Simulation summary

La2Rh3 (Cmce) by r²SCAN => real dielectric function ε1(633 nm) 3.1, imaginary part of the dielectric function at 633 nm 26
Pb4SnS4Se (Imm2), (010) surface, 5.9 Å film by HSE06 => surface ionization energy 4.67 eV
In3GaSb4 (P-43m), neutral In vacancy, In-rich by r²SCAN+rVV10 => unrelaxed formation energy E_f 3.08 eV
YMgB (No. 63) by r²SCAN => L* 82, a* 0.00, colour coordinate b* 2, chroma C* 2